Crystal & Space group & Case & Theory & Result \\
\hline
In1 O6 Y3 & No. 148 & - & r2SCAN & shear modulus 61.6 GPa; Young's modulus 163 GPa; Poisson ratio 0.32; density 5.48 g/cm³; hydrostatic bulk modulus 152 GPa; universal anisotropy index 0.25 \\
C1 N2 Sc6 & No. 12 & - & r2SCAN & elastic constant (C11) 144 GPa; elastic constant (C12) 57.6 GPa; elastic constant (C13) 84.5 GPa; elastic constant (C22) 242 GPa; elastic constant (C23) 34.9 GPa; elastic constant (C33) 178 GPa \\
B1 Fe1 Mn1 & No. 62 & - & r2SCAN & shear modulus 140 GPa; Young's modulus 346 GPa; Poisson ratio 0.23; density 7.07 g/cm³; hydrostatic bulk modulus 217 GPa; universal anisotropy index 0.49 \\
Cl4 S1 W1 & No. 2 & P = 2 GPa & MVS & calculated band gap 2.10 eV \\
K1 Sb1 Sn1 & No. 160 & - & HSE06 & calculated least direct gap 0.83 eV; density 4.18 g/cm³; energy above competing phases -40 meV/atom \\
BaZrN2 & P4/nmm & at 600 K & r2SCAN & lattice thermal conductivity (a) 3.0 W/(m K); lattice thermal conductivity (b) 3.0 W/(m K); lattice thermal conductivity (c) 1.7 W/(m K) \\
K3Ce2ZrS6 & C2/m & - & r2SCAN+rVV10 & largest spin moment within a sphere 1.01 μB \\
As2 B1 K3 & No. 15 & - & MACE-MPA-0 (machine-learned potential) & volume 31.0 Å³ per atom \\